DFT results

Calculations on Ni₄RhPt (P4/mmm) with r²SCAN yield a computed band gap of 0.00 eV.

With r²SCAN, we obtain for Fe₂MnAl (I4mm) a field gradient Vzz (Al) of -0.57 ×10²¹ V/m², a field gradient's asymmetry (Al) of 0.00, a quadrupole coupling size (Al) of 2.02 MHz and a highest NQR line (Al) of 0.605 MHz.

Calculations on ScGaTe₃ (Cmc2₁) with AMSET without the carriers' screening of phonons (r2SCAN's bands fitted to HSE06's, with spin-orbit coupling) yield a share of polar phonons in the pure crystal's scattering of electrons at 900 K of 93 %, a ratio of the best axis's peak power factor with electrons at 900 K by AMSET to the worst axis's at that doping of 113.3, a peak power factor with electrons at 900 K by AMSET along the best axis of 33.0 μW/(cm K²), a conductivity with 10¹⁹ electrons per cm³ at 900 K by AMSET of 31 S/cm and a mobility with 10¹⁹ electrons per cm³ at 900 K by AMSET of 18 cm²/(V s).

Calculations on the Y₄MgV₃O₁₂ (001) surface (P1̄) (top layer 1.5 O (out of 2 O), then MgV, from the bulk band edges) with r2SCAN+U yield a surface ionization energy of 4.22 eV.

With r2SCAN with HSE06 band edges, we obtain for a carbon-on-silicon substitution in MgSi₂B₁₂ (Pnma) (site 4c at 0.08 0.25 0.87, in the growth that favours it most) a formation energy with Fermi level at valence band top (charge 0) of 1.76 eV and a formation energy with Fermi level at valence band top (charge -1) of 5.37 eV.

Calculations on Rb₂Sr(SeO₄)₂ (R3̄m) with r²SCAN yield a volume of 16.2 Å³/atom.

Calculations on KF(100) contacted by TbZn(100) with r2SCAN+rVV10 with HSE06 band edges (remark: this method failed a lab check: a barrier's change between two metals on one substrate; 4f levels left out) yield an electron barrier of 2.80 eV and a hole barrier of 5.60 eV.

With r2SCAN+rVV10, we obtain for the MgAl₂S₄ (100) surface (Pnma) a surface energy of 0.71 J/m2.